DFT results

PBE run on Ag₂Ba₉As₂S₇ (R3m) finished: cell volume per atom = 31.8 Å³ per atom
HSEsol run on Tl₄Ge₃Br₁₂ (I4/mmm) finished: net magnetic moment μ = 0.00 μ_B/atom